First-principles data

We ran DFT-r2SCAN on Sc4HfRu5 (P4/mmm) and found that its modulus of rigidity (G) is 68.5 GPa, its Young modulus is 180 GPa, its Poisson's ratio is 0.32, its crystal density is 8.75 g/cm^3, its bulk modulus under hydrostatic loading is 162 GPa and its universal anisotropy index A^U is 0.52.
When BaPt2GeSb (P21/m) is calculated with DFT-r2SCAN, the modulus of rigidity (G) is 23.1 GPa, the Young modulus is 64.0 GPa, the Poisson's ratio is 0.38, the crystal density is 10.6 g/cm^3 and the bulk modulus under hydrostatic loading is 90.3 GPa.
We ran DFT-r2SCAN on Sc5Sb3N (P6_3/mcm) and found that its modulus of rigidity (G) is 50.6 GPa, its Young modulus is 127 GPa, its Poisson's ratio is 0.26, its crystal density is 5.58 g/cm^3, its bulk modulus under hydrostatic loading is 86.7 GPa and its universal anisotropy index A^U is 0.07.
When Na(ClO2)F2 (Cmcm) is calculated with DFT-r2SCAN, the modulus of rigidity (G) is 9.5 GPa, the Young modulus is 25.3 GPa, the Poisson's ratio is 0.33, the crystal density is 2.36 g/cm^3, the bulk modulus under hydrostatic loading is 20.8 GPa and the universal anisotropy index A^U is 3.4.
When Y6MgTe8 (Fm-3m) is calculated with r2SCAN+rVV10, the modulus of rigidity (G) is 32.2 GPa, the Young modulus is 81.7 GPa, the Poisson's ratio is 0.27, the crystal density is 5.73 g/cm^3, the bulk modulus under hydrostatic loading is 58.9 GPa and the universal anisotropy index A^U is 2.0.
We ran r2SCAN+rVV10 on GeSbSe (C2/m) and found that its modulus of rigidity (G) is 15 GPa and its Young modulus is 38 GPa.
We ran DFT-r2SCAN on MgSi2B12 (Pnma) and found that its modulus of rigidity (G) is 150 GPa, its Young modulus is 348 GPa, its Poisson's ratio is 0.16, its crystal density is 2.48 g/cm^3, its bulk modulus under hydrostatic loading is 172 GPa and its universal anisotropy index A^U is 0.18.
When CaMg10Ag2 (Fmmm) is calculated with DFT-r2SCAN, the modulus of rigidity (G) is 21.3 GPa, the Young modulus is 54.9 GPa, the Poisson's ratio is 0.29, the crystal density is 2.82 g/cm^3, the bulk modulus under hydrostatic loading is 43.2 GPa and the universal anisotropy index A^U is 0.68.
We ran DFT-r2SCAN on CaLaO2(O2) (Cm) and found that its modulus of rigidity (G) is 27.3 GPa, its Young modulus is 72.2 GPa, its Poisson's ratio is 0.32, its crystal density is 4.37 g/cm^3, its bulk modulus under hydrostatic loading is 60.6 GPa and its universal anisotropy index A^U is 0.95.
When MoCuAsS (R3m) is calculated with r2SCAN+rVV10, the modulus of rigidity (G) is 56 GPa and the Young modulus is 147 GPa.
When MgCuZn11 (C2/m) is calculated with DFT-r2SCAN, the modulus of rigidity (G) is 17.4 GPa, the Young modulus is 49.0 GPa, the Poisson's ratio is 0.41, the crystal density is 7.02 g/cm^3, the bulk modulus under hydrostatic loading is 86.8 GPa and the universal anisotropy index A^U is 1.0.
We ran DFT-r2SCAN on VFeCoSi (F-43m) and found that its modulus of rigidity (G) is 114 GPa, its Young modulus is 294 GPa, its Poisson's ratio is 0.30, its crystal density is 7.27 g/cm^3, its bulk modulus under hydrostatic loading is 241 GPa and its universal anisotropy index A^U is 0.68.